DFT results

compound, space group, system, theory, remark, result, expt.
RuMn5Ta6, #71, -, DFT (r2SCAN), -, Drude plasma frequency 4.21 eV; rms Fermi velocity ⟨v_F²⟩^(1/2) 6.41 ×10⁵ m/s; resistivity–mean free path product (ρλ) 18.2 ×10⁻¹⁶ Ω m²; lowest free-carrier plasma energy 4.01 eV; largest principal value of ω_p 4.31 eV; best-axis ρλ 17.2 ×10⁻¹⁶ Ω m², -
Co3Mn, #123, -, DFT (r2SCAN), -, wavelength of the dip in reflectivity 430 nm; dip reflectance 53 %, -
SrCaAl2Si2O8F2, C2, -, PBE0, -, calculated smallest direct gap 7.892 eV, -
Ho3PrS6, #11, "(001) facet, outermost layer S, subsurface HoS, from the bulk band edges", hybrid DFT (HSE06), 4f levels left out, surface IP 5.6 eV, -
TiAsTe, #71, (011) facet, the study of adsorption in BEEF-vdW (on RPBE's structures), -, standard deviation of the hydrogen adsorption energy over the BEEF-vdW ensemble 0.18 eV; standard deviation of the sulfur adsorption energy over the BEEF-vdW ensemble 0.16 eV; BEEF-vdW ensemble uncertainty in the adsorption energy difference between H and S 0.32 eV, -
Cu2LiKBr4, #23, -, HSE12s, -, calculated E_g 3.7 eV, -
MnK2O3, #63, (201) facet, r2SCAN+U, -, γ_surf 0.6 J m⁻², -
SnMgAg2S4, #111, "magnesium antisite on the silver site, under the most favorable growth conditions for the defect", r2SCAN with HSE06 band edges, further charges may be stable, formation energy in the +1 charge state with the Fermi level at the valence band maximum -0.52 eV, -
monoclinic double perovskite NiSr2TeO6, -, "neutral vacant oxygen site, 4i site at (0.26, 0, 0.2), O-rich conditions", r2SCAN+U, -, E_f 3.6 eV, -
C15H9BrCl2O, #4, -, r2SCAN+rVV10, -, E_f 0.0 eV atom⁻¹, -
AlCu2Y2, #71, -, DFT (r2SCAN), -, magnetic moment per atom 0.1 μ_B/atom, -
Ag3PtSc4, #123, -, DFT (r2SCAN), -, imaginary part of the interband dielectric function at 3 eV 6.8; imaginary part of the interband dielectric function at 5 eV 7.9, -
PtPd4La2Ge3, #115, -, DFT (r2SCAN), -, E_f -0.8 eV atom⁻¹, -
PtCoLa2N, #123, -, DFT (r2SCAN), -, 5d-projected electron count per La site in the occupied bands 2.0; occupied La 5d band center relative to the Fermi level -2.71 eV; 4f-projected electron count per La site in the occupied bands 0.2; occupied La 4f band center relative to the Fermi level -2.28 eV; 3d-projected electron count per Co site in the occupied bands 7.6; occupied Co 3d band center relative to the Fermi level -2.15 eV, -
cation-ordered orthorhombic TiZnN2, -, at T = 300 K, DFT (r2SCAN), -, κ_ph 25 W/mK; k_L (no isotope scattering) 26 W/mK; lattice thermal conductivity at a grain size of 100 nm 9.5 W/mK; lattice thermal diffusivity (D_lat) 9.8 mm²/s; isochoric heat capacity per unit volume 2.54 MJ/(m³ K); C_v-weighted anharmonic phonon linewidth as % of frequency 1.2, -
alpha-W2ZrO8, -, hydrogen in an interstitial position, hybrid DFT (HSE06), -, ε(1+/0) − E_v 4.02 eV; E_c − ε(1+/0) 1.16 eV; ε(0/1-) − E_v 4.63 eV; E_c − ε(0/1-) 0.56 eV, -
zinc-blende CuCl, F-43m, -, r2SCANh, -, incompressibility 55 GPa, bulk modulus = 39.3 GPa (sphalerite)
C12H15N3S2, #9, -, r2SCAN+rVV10 shifted to the HSE06 gap, -, "direct optical absorption onset E_onset at 1 μm⁻¹ 3.85 eV; calculated absorption onset relative to the band gap 0.01 eV; direct optical absorption onset E_onset at 10 μm⁻¹ 3.85 eV; linear absorption coefficient (direct transitions, 589 nm) 0.00 per μm; limiting efficiency of a 0.5-micrometre-thick solar cell based on the direct absorption spectrum 0.2 %", -
KSbO2, #15, n-type conduction, r2SCAN + spin-orbit coupling, -, 900 K Seebeck coefficient when doped to 1e+18 carriers per cubic centimeter -582 μV/K; 900 K Seebeck coefficient when doped to 1e+19 carriers per cubic centimeter -385 μV/K; 900 K Seebeck coefficient when doped to 1e+20 carriers per cubic centimeter -196 μV/K; 900 K Seebeck coefficient when doped to 1e+21 carriers per cubic centimeter -61 μV/K, -
a-(In2O3)0.333(SnO2)0.667, -, -, r2SCAN+rVV10, a learned potential made the glass, harmonic heat capacity at 100 K 0.159 J g⁻¹ K⁻¹; harmonic heat capacity at 150 K 0.234 J g⁻¹ K⁻¹; harmonic heat capacity at 200 K 0.292 J g⁻¹ K⁻¹; harmonic heat capacity at 250 K 0.335 J g⁻¹ K⁻¹; harmonic heat capacity at 300 K 0.366 J g⁻¹ K⁻¹; harmonic heat capacity at 400 K 0.405 J g⁻¹ K⁻¹, -
a-(SiO2)0.3(TeO2)0.7, -, -, r2SCAN+rVV10, a learned potential made the glass, density 4.762 g/cc; E 50.505 GPa; ⟨CN_cation⟩ 4.085; average bond length d_avg 1.870 Å; formation energy per atom -1.625 eV atom⁻¹, -
Cu2GeTe4, #121, -, r2SCAN+rVV10, -, Cu–Te nearest-neighbor distance 2.52 Å; Ge–Te nearest-neighbor distance 2.62 Å, -
AlMnSi, #62, at T = 300 K, DFT (r2SCAN), -, upper cut-off frequency enclosing 50% of the integrated spectral thermal conductivity κ(ω) 160 1/cm; upper cut-off frequency enclosing 90% of the integrated spectral thermal conductivity κ(ω) 310 1/cm, -
In3Ti2Sc4N3, #15, -, DFT (r2SCAN), -, mean Bader charge on scandium atoms 1.57 e; mean Bader charge on titanium atoms 1.41 e; mean Bader charge on indium atoms -1.03 e; mean Bader charge on nitrogen atoms -2.00 e, -